Simulation summary

When V2FeRu (space group P4/mmm) is calculated with r²SCAN, the magnetic moment is 1.2 μB per formula unit.
When Ba6ThO8 (space group Fm-3m) is calculated with r²SCAN, the magnetic moment is 0.00 μB per formula unit.
When MnO (space group Pmc21) is calculated with r²SCAN, the magnetic moment is 0.00 μB per formula unit.
When CsCl-type TbMg is calculated with r²SCAN (remark: 4f moments left out), the magnetic moment is 0.00 μB per formula unit.